DFT results

At the r2SCAN meta-GGA level, Sr5Ca2Sn3N2 [Cmmm] shows a real part of the relative permittivity at 633 nm of 7.6 and an imaginary permittivity ε″ at 633 nm of 9.2. According to r2SCAN meta-GGA, Co1 Ni1 Zr2 [P-1] has an average Zr Bader charge of 1.40 e, an average Co Bader charge of -1.42 e and an average Ni Bader charge of -1.37 e. According to r2SCAN meta-GGA, Pd1 Si2 Zr2 [C2/m] has a real part of the relative permittivity at 633 nm of 3.2 and an imaginary permittivity ε″ at 633 nm of 21. At the DFT (PBEsol) level, AuAsTe4 [C2/m] (at 1.5 GPa) shows a volume per atom of 26 A^3/atom. At the r²SCAN+rVV10 level, CsTl3Se2 [C2/m] shows an E above hull of 13 meV atom⁻¹, an atomization energy per atom of 2.88 eV/atom, a density of 7.20 g/cm^3 and a ΔE_f with SOC of -0.630 eV/atom. At the DFT (PBEsol) level, ordered W1.5Mo0.5N3 [P63/mcm] shows a density of 11.43 g/cm^3, a signed distance to the hull of all other phases (positive above) of 43 meV atom⁻¹ and a density of states at the Fermi level of 0.07 per eV per atom. At the HSE06+SOC level, electron carriers in Ge1 Hg1 Te4 Tl2 [I-42m] shows a max. power factor/τ (Seebeck magnitude ≥ 100 μV/K, T = 300 K) of 6.1 ×10¹⁰ W/(m K² s) and a max. power factor/τ (Seebeck magnitude ≥ 100 μV/K, T = 600 K) of 24 ×10¹⁰ W/(m K² s). At the r2SCAN meta-GGA level, Sr3Ir4Ge4 [I-43m] shows a bare plasma frequency ω_pl of 2.14 eV, an rms electron group velocity at E_F of 2.24 ×10⁵ m/s and a product of resistivity and mean free path of 30.6 ×10⁻¹⁶ Ω m². At the r²SCAN+U level, rubidium hexafluorotungstate(V) (RbWF6) [P-1] shows a Pugh's ductility index (B/G) of 1.87, a longitudinal wave velocity of 2.47 km s⁻¹, a shear-wave speed c_s of 1.38 km s⁻¹, a mean sound velocity v_m of 1.53 km s⁻¹, a T_Debye of 181 K and a κ_min of 0.46 W/m-K. At the HSE06 hybrid DFT level, Sc2Se2S [Immm] shows a theoretical lowest direct bandgap of 1.87 eV and a theoretical fundamental gap including spin–orbit effects of 1.15 eV. At the PET-OMat-S (machine-learned potential) level, Cu3 Ga4 Pd1 Y2 [P-4m2] shows a volume per atom of 17 A^3/atom. At the r2SCAN meta-GGA level, the (0001) surface of Fe3Si2 [R-3m] shows a WF of 5.2 eV.